Calculated properties

Task: estimate the HSE06 with spin–orbit coupling result for TaAs2 (C2/m).
Answer: undoped Seebeck coefficient (third, 300 K) 85 μV/K, undoped Seebeck coefficient (third, 600 K) 53 μV/K and undoped Seebeck coefficient (third, 900 K) 37 μV/K